| crystal | symmetry | theory | result | experiment |
|---|---|---|---|---|
| Pm2NpN4 | Pbam | r2SCAN shifted to the HSE06 gap | refractive index at 589 nm (along a) 2.92; refractive index at 589 nm (along b) 2.95; refractive index at 589 nm (along c) 2.94 | - |
| Ag2NiTi2S6 | P-31m | r2SCAN shifted to the HSE06 gap | refractive index at 589 nm (across c) 3.59; refractive index at 589 nm (along c) 4.55 | - |
| RbK2AsO4 | I-42m | r2SCAN shifted to the HSE06 gap | refractive index at 589 nm (across c) 1.60; refractive index at 589 nm (along c) 1.59 | - |
| AgNiInF6 | P-31c | r2SCAN+U shifted to the HSE06 gap | refractive index at 589 nm (across c) 1.55; refractive index at 589 nm (along c) 1.53 | - |
| CrF2 | P21/c | r2SCAN+U shifted to the HSE06 gap | refractive index at 589 nm (nearly perpendicular to the ab plane) 1.58; refractive index at 589 nm (along b) 1.58; refractive index at 589 nm (at 10° from a) 1.59 | refractive index 1.525 (at 589 nm, greatest principal value) |
| NaAc(SO4)2 | P-1 | r2SCAN shifted to the HSE06 gap | refractive index at 589 nm (at 26° from c) 1.65; refractive index at 589 nm (at 35° from b) 1.66; refractive index at 589 nm (at 10° from a) 1.68 | - |
| Ba6Bi2Al12O27 | R3 | r2SCAN shifted to the HSE06 gap with spin–orbit coupling | refractive index at 589 nm (across c) 1.79; refractive index at 589 nm (along c) 1.80 | - |
| sillimanite (Al2SiO5) | - | r2SCAN shifted to the HSE06 gap | refractive index at 589 nm (along a) 1.63; refractive index at 589 nm (along b) 1.64; refractive index at 589 nm (along c) 1.63 | refractive index 1.66 (sillimanite, at 589 nm, average over directions), refractive index 1.66 (sillimanite, at 589 nm) |
| MnAsO4 | Cc | r2SCAN+U shifted to the HSE06 gap | refractive index at 589 nm (nearly perpendicular to the ab plane) 2.05; refractive index at 589 nm (along b) 2.08; refractive index at 589 nm (at 6° from a) 2.42 | - |
| Hg2AsCl2 | C2/m | r2SCAN+rVV10 shifted to the HSE06 gap | refractive index at 589 nm (at 31° from c) 2.58; refractive index at 589 nm (along b) 2.82; refractive index at 589 nm (at 38° from a) 2.84 | - |
| BiMnAlO5 | Pbam | r2SCAN+U shifted to the HSE06 gap | refractive index at 589 nm (along a) 2.44; refractive index at 589 nm (along b) 2.55; refractive index at 589 nm (along c) 2.51 | - |
| C5H9NO2PbS | P21 | r2SCAN shifted to the HSE06 gap with spin–orbit coupling | refractive index at 589 nm (nearly perpendicular to the bc plane) 1.92; refractive index at 589 nm (at 8° from c) 2.05; refractive index at 589 nm (along b) 2.09 | - |
| Bi2OS2 | C2/m | r2SCAN shifted to the HSE06 gap with spin–orbit coupling | refractive index at 589 nm (at 19° from a) 3.35; refractive index at 589 nm (at 32° from c) 3.46; refractive index at 589 nm (along b) 3.80 | - |
| CaLaPS | R3m | r2SCAN+rVV10 shifted to the HSE06 gap | refractive index at 589 nm (across c) 3.38; refractive index at 589 nm (along c) 3.49 | - |
| Na2CdZrS4 | P2/m | r2SCAN shifted to the HSE06 gap | refractive index at 589 nm (nearly perpendicular to the ab plane) 2.49; refractive index at 589 nm (along b) 2.78; refractive index at 589 nm (at 7° from a) 2.86 | - |
| Ba7Ca2Mn5O20 | R-3m | r2SCAN+U shifted to the HSE06 gap | refractive index at 589 nm (across c) 2.11; refractive index at 589 nm (along c) 2.25 | - |
| Rb2ZrIBr5 | I4mm | r2SCAN+rVV10 shifted to the HSE06 gap | refractive index at 589 nm (across c) 2.03; refractive index at 589 nm (along c) 2.07 | - |
| NaAgFeF6 | P42nm | r2SCAN+U shifted to the HSE06 gap | refractive index at 589 nm (across c) 2.08; refractive index at 589 nm (along c) 1.76 | - |
| Na2PbUF8 | Pmmm | r2SCAN+U shifted to the HSE06 gap | refractive index at 589 nm (along a) 1.60; refractive index at 589 nm (along b) 1.57; refractive index at 589 nm (along c) 1.60 | - |
| KTbCu2F8 | I422 | r2SCAN shifted to the HSE06 gap | refractive index at 589 nm (across c) 1.48; refractive index at 589 nm (along c) 1.50 | - |
| Se | C2/m | r2SCAN+rVV10 shifted to the HSE06 gap | refractive index at 589 nm (at 30° from c) 4.30; refractive index at 589 nm (along b) 4.13; refractive index at 589 nm (at 33° from a) 3.46 | Se (P3121): refractive index 2.79 (single crystal, at 1060 nm, in the basal plane, 293 K) |
| Y2MnN3 | Immm | r2SCAN shifted to the HSE06 gap | refractive index at 589 nm (along a) 3.55; refractive index at 589 nm (along b) 3.61; refractive index at 589 nm (along c) 2.62 | - |
| stannite-type Cu2MnSnSe4 | - | r2SCAN shifted to the HSE06 gap | refractive index at 589 nm (across c) 2.91; refractive index at 589 nm (along c) 3.37 | - |
| Mg3BiSb | P3m1 | r2SCAN+rVV10 shifted to the HSE06 gap | refractive index at 589 nm (across c) 4.50; refractive index at 589 nm (along c) 4.90 | - |
| AgHfCl6 | C2/m | r2SCAN+rVV10 shifted to the HSE06 gap | refractive index at 589 nm (at 50° from c) 1.78; refractive index at 589 nm (at 6° from b) 2.03; refractive index at 589 nm (at 29° from a) 2.47 | - |
| Zn2FeTaO6 | P21/m | r2SCAN+U shifted to the HSE06 gap | refractive index at 589 nm (along b) 2.26; refractive index at 589 nm (at 31° from a) 2.31; refractive index at 589 nm (at 31° from c) 2.33 | - |
| Nb2O5 | P21/m | r2SCAN+rVV10 shifted to the HSE06 gap | refractive index at 589 nm (along b) 2.19; refractive index at 589 nm (at 33° from c) 2.21; refractive index at 589 nm (at 33° from a) 2.40 | Nb2O5 (B, C2/c): refractive index 2.64 (at 632.8 nm) |
| C14H20CoSi2 | P21 | r2SCAN+rVV10 shifted to the HSE06 gap | refractive index at 589 nm (along b) 1.78; refractive index at 589 nm (at 10° from c) 1.78; refractive index at 589 nm (nearly perpendicular to the bc plane) 1.79 | - |
| RbCoSbCl6 | P312 | r2SCAN+U+rVV10 shifted to the HSE06 gap | refractive index at 589 nm (across c) 1.93; refractive index at 589 nm (along c) 1.86 | - |
| CuAlF6 | R-3 | r2SCAN shifted to the HSE06 gap | refractive index at 589 nm (across c) 1.70; refractive index at 589 nm (along c) 1.72 | - |
| Sr2Ca2As2O | I4/mmm | r2SCAN+rVV10 shifted to the HSE06 gap | refractive index at 589 nm (across c) 2.96; refractive index at 589 nm (along c) 2.83 | - |
| BaTiGe3O9 | P-6c2 | r2SCAN shifted to the HSE06 gap | refractive index at 589 nm (across c) 1.81; refractive index at 589 nm (along c) 1.85 | BaTiGe3O9 (hexagonal, benitoite-like superstructure): refractive index 1.838 (single crystal, at 589 nm, in the basal plane, 298 K, quenched), refractive index 1.886 (single crystal, at 589 nm, along c, 298 K, quenched) |